First-principles data

CrHfSbO₆ in P4₂nm
functional: Boltzmann equation in r2SCAN+U
remark: without scattering by spins
ratio of the best direction's lattice thermal conductivity to the worst's at 300 K by the Boltzmann equation in r2SCAN+U: 1.08
lattice thermal conductivity in r2SCAN+U at 300 K in the worst direction: 17.3 W/(m K)
mean lattice thermal conductivity at 300 K by the Boltzmann equation in r2SCAN+U: 17.77 W/(m K)

CoTi₂O₂(PO₄)₂ in P2₁/c
functional: Boltzmann equation in r2SCAN+U
remark: without scattering by spins
ratio of the best direction's lattice thermal conductivity to the worst's at 300 K by the Boltzmann equation in r2SCAN+U: 1.32
lattice thermal conductivity in its worst direction at 300 K by the Boltzmann equation in r2SCAN+U: 4.22 W/(m K)
mean lattice thermal conductivity at 300 K by the Boltzmann equation in r2SCAN+U: 4.77 W/(m K)
mean lattice thermal conductivity in r2SCAN+U at 300 K in grains of 50 nm: 3.2 W/(m K)

HfVO4 in C2/m
functional: Boltzmann equation in r2SCAN+U
remark: without scattering by spins
ratio of the best direction's lattice thermal conductivity to the worst's at 300 K by the Boltzmann equation in r2SCAN+U: 1.76
lattice thermal conductivity in its worst direction at 300 K by the Boltzmann equation in r2SCAN+U: 5.57 W/(m K)
mean lattice thermal conductivity at 300 K by the Boltzmann equation in r2SCAN+U: 7.47 W/(m K)
mean lattice thermal conductivity in r2SCAN+U at 300 K in grains of 50 nm: 3.9 W/(m K)

CrSbO₄ in Cmmm
functional: Boltzmann equation in r2SCAN+U
remark: without scattering by spins
ratio of the best direction's lattice thermal conductivity to the worst's at 300 K by the Boltzmann equation in r2SCAN+U: 2.18
lattice thermal conductivity in its worst direction at 300 K by the Boltzmann equation in r2SCAN+U: 34.77 W/(m K)
mean lattice thermal conductivity at 300 K by the Boltzmann equation in r2SCAN+U: 52.07 W/(m K)
mean lattice thermal conductivity in r2SCAN+U at 300 K in grains of 20 nm: 12.85 W/(m K)